P21/m TaS3(10-1) on P42/mnm MgF2(110) | r2SCAN+rVV10 | minimum atom–atom distance between film and substrate: 2.79 Å | interface dipole potential step ΔV: 0.12 eV
Sc3InN(100)/Bi2GeTe4(0001) interface | r2SCAN+rVV10 | minimum atom–atom distance between film and substrate: 2.90 Å